Simulation summary

When V$_{3}$O$_{4}$F$_{2}$ (space group C2/m) is calculated with r2SCAN+U shifted to the HSE06 gap, the computed onset above band gap is 0.17 eV, the onset of direct absorption at 10 per μm is 2.20 eV, the direct absorption at 589 nm is 4.3 per μm and the efficiency of an ideal solar cell 0.5 μm thick by direct absorption is 20.1 %.
We ran OFR2 on Cu3Sn (space group I4/mmm) and found that its density of states within about 0.2 eV of the Fermi level is 0.234 states/eV per atom and its mean Fermi velocity is 9.880 10⁵ m/s.